Mg₃BiSb (P3m1, #156) was studied in r2SCAN and r2SCAN+rVV10 (remark: signs depend on the cell's orientation), where its r33^el equals -0.05 pm/V, its r51^el equals 0.18 pm/V, its r13^el equals 0.20 pm/V and its r22^el equals 0.13 pm/V.